Computed values

## Sc6CuTeSe (No. 189)
DFT-PBEsol results
unit cell volume: 362.9 Å³
number of formula units Z: 2
volume per atom: 20.16 Å³